Computed values

r2SCAN+rVV10 predicts that Te3Se [C2/m] has an Im ε$_{inter}$ at ħω = 0.5 eV of 105, an Im ε$_{inter}$ at ħω = 0.75 eV of 30, an Im ε$_{inter}$ at ħω = 1 eV of 14, an Im ε$_{inter}$ at ħω = 1.25 eV of 23, an Im ε$_{inter}$ at ħω = 1.5 eV of 37 and an Im ε$_{inter}$ at ħω = 2 eV of 9.6.
r2SCAN meta-GGA predicts that Pd$_{6}$Au$_{5}$Sb [Immm] has an Im ε$_{inter}$ at ħω = 0.5 eV of 72, an Im ε$_{inter}$ at ħω = 0.75 eV of 42, an Im ε$_{inter}$ at ħω = 1 eV of 36, an Im ε$_{inter}$ at ħω = 1.25 eV of 30, an Im ε$_{inter}$ at ħω = 1.5 eV of 27 and an Im ε$_{inter}$ at ħω = 2 eV of 16.
r2SCAN meta-GGA predicts that Ba$_{3}$Ca$_{2}$Mg$_{2}$Au$_{4}$ [P$\bar{3}$m1] has an Im ε$_{inter}$ at ħω = 3 eV of 1.8 and an Im ε$_{inter}$ at ħω = 5 eV of 5.7.
r2SCAN meta-GGA gives SrAg$_{5}$In$_{7}$ [Imm2] an Im ε$_{inter}$ at ħω = 3 eV of 10 and an Im ε$_{inter}$ at ħω = 5 eV of 2.7.
r2SCAN+rVV10 predicts that K$_{3}$Ag$_{2}$PdCl$_{9}$ [P$\bar{3}$m1] has an Im ε$_{inter}$ at ħω = 0.5 eV of 18, an Im ε$_{inter}$ at ħω = 0.75 eV of 25, an Im ε$_{inter}$ at ħω = 1 eV of 19, an Im ε$_{inter}$ at ħω = 1.25 eV of 8.0, an Im ε$_{inter}$ at ħω = 1.5 eV of 5.9 and an Im ε$_{inter}$ at ħω = 2 eV of 3.0.
r2SCAN meta-GGA predicts that MgRh$_{6}$SiP$_{3}$ [P$\bar{6}$m2] has an Im ε$_{inter}$ at ħω = 3 eV of 17 and an Im ε$_{inter}$ at ħω = 5 eV of 9.7.
r2SCAN meta-GGA gives CaYRhGe$_{2}$ [C2/m] an Im ε$_{inter}$ at ħω = 3 eV of 11 and an Im ε$_{inter}$ at ħω = 5 eV of 8.2.
r2SCAN+rVV10 predicts that Sn6As2TeSe3 [C2/m] has an Im ε$_{inter}$ at ħω = 3 eV of 19 and an Im ε$_{inter}$ at ħω = 5 eV of 3.5.